Calculated properties

| Formula | Space group | Case | experimental value | Theory | Remark | Result |
|---|---|---|---|---|---|---|
| HoNiSb | No. 216 | - | - | BLYP | - | E$_f$ -0.9 eV/atom |
| CaIn$_2$I$_8$ | No. 12 | - | - | r²SCAN+rVV10 | - | In quadrupolar coupling constant C$_Q$ (absolute value) 94.3 MHz; maximum indium nuclear quadrupole resonance (NQR) frequency 15.0 MHz |
| SrAgP (10$\bar{1}$0)/tetragonal lead titanate (210) stack | - | - | - | r²SCAN+rVV10 | - | shortest interatomic distance across the interface 2.42 Å; dipole potential step across the interface 0.11 eV |
| TlCuTiSe3 | P21/m | - | - | r2SCAN meta-GGA | - | hole effective mass along the b axis 0.42 m_0; hole effective mass m$_h$* at 3° to the [101] axis 1.3 m_0; hole effective mass m$_h$* at 14° to the [10$\bar{1}$] axis 22 m_0 |
| CoBe$_2$Si$_3$(001) slab | No. 108 | spin polarization neglected | - | r2SCAN meta-GGA | - | surface energy per unit area 0.8 J m-2 |
| vanadium oxydifluoride | No. 1 | - | - | r²SCAN+U | - | Weiss temperature 47 K |
| Sc$_3$Pd$_3$Zn$_2$ | No. 193 | - | - | r2SCAN meta-GGA | - | mean atomic volume 18 Å3/atom |
| Ba2MgGa2P4 | C2/m | holes | - | r²SCAN + spin-orbit coupling | The undoped crystal's own electrons and holes change the coefficient by 10 μV/K or more up to 10¹⁹ per cm³ at 600 K and up to 10²⁰ at 900 K, and the second set's often at heavier doping and lower temperature too. Those values, of which some even have their sign reversed, hang on the gap, and on giving electrons and holes the same relaxation time. r2SCAN usually makes a gap too narrow. HSE06 gives these bands a gap of 0.91 eV | thermoelectric power at 600 K and a carrier density of 1e+18 cm⁻³ 189 μV/K; thermoelectric power at 600 K and a carrier density of 1e+19 cm⁻³ 473 μV/K; thermoelectric power at 600 K and a carrier density of 1e+20 cm⁻³ 292 μV/K; thermoelectric power at 600 K and a carrier density of 1e+21 cm⁻³ 106 μV/K |
| Ba$_2$ZnS$_3$(001) slab | No. 62 | Ba termination above S, from the bulk band edges | - | r²SCAN+rVV10 | - | surface electron affinity χ 1.0 eV |
| Ca$_3$MgZn$_2$N$_2$As$_2$ | No. 6 | - | - | DFT (PBEsol) | - | E$_f$ -0.8 eV/atom |
| Li$_2$Sr$_2$Ge$_3$ | No. 63 | wavelength: 633, thickness: 10 | - | DFT (PBEsol) | - | colour coordinate b* -2; CIELAB chroma 7; flat-surface solar absorptance 57 %; light transmittance τ$_v$ of a layer of thickness 10 nm under daylight illumination 30 %; bandwidth of hyperbolic dispersion 0.00 eV; reflectance difference between polarizations at 633 nm 17 points |
| Ba2In2O5 | Ima2 | Mg on In's site, site 4b at 0.25 0.56 0.03 | - | r²SCAN with HSE06 band edges | further charges may be stable | charge-state transition level (−/0) referenced to the VBM 0.58 eV; charge-state transition level (−/0) under the CBM 1.60 eV |
| Li$_5$NBr$_2$ | No. 71 | electron carriers | - | HSE06 + spin-orbit coupling | - | thermoelectric power at 300 K and a carrier density of 1e+18 cm⁻³ -365 μV/K; thermoelectric power at 300 K and a carrier density of 1e+19 cm⁻³ -179 μV/K; thermoelectric power at 300 K and a carrier density of 1e+20 cm⁻³ -52 μV/K |
| CsPH$_2$ | No. 44 | - | - | r²SCAN+rVV10 | - | E above hull 27 meV/atom; cohesive energy E$_c$ 2.62 eV/atom; density 2.68 g cm⁻³ |
| ruthenium aluminide (110)/gadolinium aluminate (100) stack | - | - | - | r²SCAN+rVV10 | - | shortest interatomic distance across the interface 1.95 Å; dipole potential step across the interface 1.06 eV |
| La2ZnIrO6 | P21/c | - | - | r2SCAN meta-GGA | - | theoretical energy band gap 0.2 eV |
| Cu2VO3(AsO4) | Cm | - | - | r²SCAN and HSE06 | - | frequency of the highest polar LO mode 1019 cm^-1 |
| BaRh2Sb | R-3m | - | - | r²SCAN+rVV10 | - | ħω_p (intraband, unscreened) 3.56 eV; lowest principal unscreened plasma frequency 1.57 eV; lowest bulk plasmon energy 10.74 eV; quasi-static Q$_{LSPR}$ (−ε$_1$/ε$_2$) at 633 nm 0.04; fraction of incident sunlight absorbed by an opaque specimen 49 %; T$_{vis}$ of a 10 nm film 35 % |
| Se$_4$O$_9$ | No. 148 | - | - | r²SCAN+D3(BJ)-ATM | - | mean atomic volume 13 Å3/atom |
| C$_{13}$H$_{13}$N$_3$O$_2$ | No. 4 | - | - | r²SCAN+rVV10 | - | E$_f$ -0.2 eV/atom |
| KHfS$_3$ | No. 15 | - | - | r²SCAN+rVV10 | - | cohesion energy calculated with SO coupling 4.86 eV/atom |
| Sr$_4$Y$_2$Fe$_6$O$_{15}$ | No. 42 | - | - | r²SCAN+U | - | E above hull 63 meV/atom; density 5.25 g cm⁻³ |
| Ca$_2$Rh$_5$Ga$_4$ | No. 69 | - | - | r2SCAN meta-GGA | - | principal component of the electric field gradient at the calcium site -1.68 ×10²¹ V/m²; asymmetry parameter of the electric field gradient at Ca 0.74; Ca quadrupolar coupling constant C$_Q$ (absolute value) 1.66 MHz; maximum calcium nuclear quadrupole resonance (NQR) frequency 0.334 MHz; principal component of the electric field gradient at the gallium site -10.3 ×10²¹ V/m²; asymmetry parameter of the electric field gradient at Ga 0.72 |
| Cu2(NO3)4·5H2O | C2/c | - | Cu(NO3)2(H2O)2.5 (alloy, C2/c): density 2.38 g/cm³ (single crystal, X-ray density, X-ray diffraction) | r²SCAN+rVV10 | - | modulus of rigidity 12.2 GPa; Young's modulus E 31.6 GPa; Poisson's ratio (μ) 0.30; density 2.57 g cm⁻³; bulk modulus B 24.6 GPa; universal anisotropy 1.5 |